First-principles data

According to PBEsol, tetragonal HgNa$_{2}$O$_{2}$ (space group I4/mmm) (2.5 GPa) has a lowest Γ-point phonon frequency excluding acoustic modes (imaginary reported as negative) of 102.1 1/cm, a direction-averaged lattice contribution to the thermal conductivity at 300 K of 7.440 W/m·K, a lattice thermal conductivity perpendicular to the c axis at 300 K of 6.622 W/m·K, a lattice thermal conductivity in the c direction at 300 K of 9.078 W/m·K and an average κ$_{L}$ at 300 K (isotopically pure) of 7.495 W/m·K. According to PBE+D3(BJ), a free-standing 2D crystal of monoclinic TiHfS$_{2}$Se$_{2}$ (space group Pm) (layer count 2) has a cleaving energy of 0.48 J m⁻².